[r2SCAN] monoclinic Ba3Sn4Ge2 (No. 12): number of 4s electrons per germanium atom in filled states = 1.6, centre of gravity of the occupied Ge 4s states with respect to the Fermi energy = -8.62 eV, number of 4p electrons per germanium atom in filled states = 3.2, centre of gravity of the occupied Ge 4p states with respect to the Fermi energy = -2.88 eV
[r2SCAN] monoclinic Ac2AuAs2O (No. 12): number of 4s electrons per arsenic atom in filled states = 1.5, occupied As 4s band center relative to the valence band maximum = -11.18 eV, number of 4p electrons per arsenic atom in filled states = 3.6, occupied As 4p band center relative to the valence band maximum = -2.96 eV, number of 2p electrons per oxygen atom in filled states = 4.7, occupied O 2p band center relative to the valence band maximum = -4.17 eV
[r2SCAN] orthorhombic CaBiAlO4 (No. 63): number of 2p electrons per oxygen atom in filled states = 5.2, occupied O 2p band center relative to the valence band maximum = -2.84 eV
[r2SCAN] trigonal KLiPdF6 (No. 149): number of 3p electrons per potassium atom in filled states = 6.0, occupied K 3p band center relative to the valence band maximum = -9.78 eV, number of 4d electrons per palladium atom in filled states = 7.5, occupied Pd 4d band center relative to the valence band maximum = -3.16 eV, number of 2p electrons per fluorine atom in filled states = 5.6, occupied F 2p band center relative to the valence band maximum = -2.43 eV
[r2SCAN] orthorhombic Cs2In2As2O7 (No. 44): number of 5p electrons per cesium atom in filled states = 5.9, occupied Cs 5p band center relative to the valence band maximum = -7.06 eV, number of 5s electrons per indium atom in filled states = 0.6, occupied In 5s band center relative to the valence band maximum = -5.04 eV, number of 5p electrons per indium atom in filled states = 0.8, occupied In 5p band center relative to the valence band maximum = -3.18 eV
[r2SCAN+U] LaZnFeTiO6 (Pc): number of 3d electrons per iron atom in filled states = 5.7, occupied Fe 3d band center relative to the valence band maximum = -5.49 eV, number of 3d electrons per titanium atom in filled states = 1.9, occupied Ti 3d band center relative to the valence band maximum = -3.09 eV, number of 2p electrons per oxygen atom in filled states = 5.0, occupied O 2p band center relative to the valence band maximum = -2.36 eV
[r2SCAN+rVV10] trigonal LiZr3Se6 (No. 164): number of 4d electrons per zirconium atom in filled states = 2.8, number of 4p electrons per selenium atom in filled states = 4.6, centre of gravity of the occupied Se 4p states with respect to the Fermi energy = -3.60 eV
[r2SCAN] Y2Au4InAl3 (P-4m2): number of 5p electrons per indium atom in filled states = 2.4, centre of gravity of the occupied In 5p states with respect to the Fermi energy = -3.44 eV, number of 3p electrons per aluminum atom in filled states = 2.5, centre of gravity of the occupied Al 3p states with respect to the Fermi energy = -3.32 eV
[r2SCAN] tetragonal Mg2Rh2Ge (No. 127): number of 4d electrons per rhodium atom in filled states = 8.7, centre of gravity of the occupied Rh 4d states with respect to the Fermi energy = -2.95 eV, number of 4s electrons per germanium atom in filled states = 1.5, centre of gravity of the occupied Ge 4s states with respect to the Fermi energy = -9.80 eV, number of 4p electrons per germanium atom in filled states = 3.1, centre of gravity of the occupied Ge 4p states with respect to the Fermi energy = -4.24 eV
[r2SCAN+rVV10] monoclinic KScI4 (No. 15): number of 3p electrons per potassium atom in filled states = 6.0, occupied K 3p band center relative to the valence band maximum = -12.94 eV, number of 3d electrons per scandium atom in filled states = 1.6, number of 5p electrons per iodine atom in filled states = 5.4, occupied I 5p band center relative to the valence band maximum = -1.38 eV
[r2SCAN] tetragonal NaCdScF6 (No. 102): number of 4d electrons per cadmium atom in filled states = 9.9, occupied Cd 4d band center relative to the valence band maximum = -4.36 eV, number of 3d electrons per scandium atom in filled states = 1.0, occupied Sc 3d band center relative to the valence band maximum = -2.04 eV, number of 2p electrons per fluorine atom in filled states = 5.7, occupied F 2p band center relative to the valence band maximum = -1.39 eV
[r2SCAN] orthorhombic Mg6Pd5Zn (No. 71): number of 4d electrons per palladium atom in filled states = 9.7, centre of gravity of the occupied Pd 4d states with respect to the Fermi energy = -3.18 eV, number of 3d electrons per zinc atom in filled states = 10, centre of gravity of the occupied Zn 3d states with respect to the Fermi energy = -7.66 eV